First-principles data

Task: estimate the r²SCAN result for BaRh2In5 in Immm.
Answer: CIELAB lightness 81, CIELAB a* (+ red, − green) -2, CIELAB b* (+ yellow, − blue) 15 and CIELAB chroma C* 15

Q: What does r²SCAN give for PbZn2(BO3)2 in #56?
A: The rigidity modulus is 22.3 GPa, the Young's modulus of elasticity is 58.5 GPa, the Poisson ratio is 0.31, the ρ is 5.13 g/cm^3, the inverse volume compressibility is 47.4 GPa and the universal anisotropy is 2.6.

Task: estimate the SG4 result for Pt2Ni2AgRu3 in #107.
Answer: D(E) averaged from about 0.4 eV below to about 0.4 eV above E_F 1.545 states/eV per atom

Q: What does HSE give for RbTlSe in P21/m?
A: The calculated minimum direct band gap is 2.20 eV, the calculated energy gap including spin-orbit interaction is 1.80 eV and the calculated minimum vertical band gap in the presence of SOC is 2.10 eV.